Simulation summary

trigonal Pt2 S2 Se1 Te1 (P3m1) by PBE+D3(BJ) -> volume of the unit cell 120.2 Å³, number of atoms in the cell 6
orthorhombic Ag13 Cu10 I21 Te3 (Pmm2) by r²SCAN+rVV10 -> volume of the unit cell (Z = 1) 1416 Å³
monoclinic Al4 N3 Sb1 (Cm) by DFT-LDA -> volume of the unit cell (Z = 2) 229.4 Å³
monoclinic Mo4 Se1 Te7 (Pm) by rev-vdW-DF2 -> volume of the unit cell 297.3 Å³, number of atoms in the cell 12
tetragonal Be2 Cu1 Ga1 Te4 (I-4) by r²SCAN+rVV10 -> volume of the unit cell 392.0 Å³, number of formula units Z 2
tetragonal Mg4 Sb1 Sn1 (P4/mmm) by GGA-PBEsol -> volume of the unit cell 156.2 Å³, number of formula units Z 1
tetragonal copper monoxide (I41/a) by r²SCAN -> volume of the unit cell (32 atoms) 320.8 Å³
orthorhombic Co5 Fe2 Sn1 (Pbam) by r²SCAN -> volume of the unit cell (Z = 2) 197.0 Å³
monoclinic Co2 Nb1 Ta1 (P21/m) by GGA-PBEsol -> volume of the unit cell 111.2 Å³, number of formula units Z 2
cubic Sn1 W3 (Pm-3n) by GGA-PBEsol -> volume of the unit cell 132.1 Å³, number of atoms in the cell 8, volume per atom 16.51 Å³
trigonal Bi1 Te2 Y1 (P3m1) by PBE+D3(BJ) -> volume of the unit cell (12 atoms) 389.1 Å³
monoclinic Ge2 Ru1 (C2/m) by PET-OMAD-S (machine-learned potential) -> volume of the unit cell (Z = 4) 183.0 Å³, volume per atom 15.25 Å³